First-principles data

Compound, Space group, System, Functional, Remark, Result
GdSrO4, "Cm, #8", -, LDA+U, "doubtful: the cells may be in different spin or electronic states, so their differences needn't come from the stated change", "near-Fermi-level density of states (DOS, window half-width ≈ 0.2 eV) 0.547 states/eV per atom"
Y2MnBBi, "C2, #5", -, r2SCAN+rVV10, the magnetic order is undecided, max. atomic moment 3.63 μ_B; saturation magnetization 0.12 T; magnitude of the spin polarization at the Fermi level 0.00 %; energy advantage of parallel spin alignment over the best alternative arrangement -98 meV per magnetic atom
"a-Ge–Te–Se (40 at.% Ge, 8 at.% Te and 52 at.% Se)", -, -, r2SCAN+rVV10, a learned potential made the glass, harmonic phonon specific heat at 100 K 0.216 J g⁻¹ K⁻¹; harmonic phonon specific heat at 150 K 0.258 J g⁻¹ K⁻¹; harmonic phonon specific heat at 200 K 0.278 J g⁻¹ K⁻¹; harmonic phonon specific heat at 250 K 0.289 J g⁻¹ K⁻¹; harmonic phonon specific heat at 300 K 0.295 J g⁻¹ K⁻¹; harmonic phonon specific heat at 400 K 0.301 J g⁻¹ K⁻¹
Ni on Si(001), -, -, r²SCAN, -, interface energy E_int -1.03 J m-2
SnZnSbP, "Cc, #9", n-type conduction, r2SCAN + SOC, "The undoped crystal's own electrons and holes change the coefficient by 10 μV/K or more up to 10¹⁸ per cm³ at 900 K, and the second set's often at heavier doping and lower temperature too. Those values hang on the gap, and on giving electrons and holes the same relaxation time. r2SCAN usually makes a gap too narrow. HSE06 gives these bands a gap of 0.91 eV", maximum power factor per unit relaxation time (PF/τ) at 300 K 15 ×10¹⁰ W/(m K² s); maximum power factor per unit relaxation time (PF/τ) at 600 K 51 ×10¹⁰ W/(m K² s); maximum power factor per unit relaxation time (PF/τ) at 900 K 90 ×10¹⁰ W/(m K² s)
Ta2In2CO7, "P1, #1", middle impurity pair, r2SCAN+D3(BJ), -, total magnetic moment per cell 4 μ_B; largest atomic spin magnetic moment 1.296 μ_B
CaRhZnGa2, I-4m2, -, r²SCAN, -, bulk resistivity times mean free path along the axis where the product is largest 14.3 ×10⁻¹⁶ Ω m²
CuLaSe2, "P2_1/c, #14", "Zr-for-La substitution, at the allowed chemical potentials that minimize its formation energy", r2SCAN with HSE06 band edges, further charges may be stable, formation energy (EF = Eg/2) 1.23 eV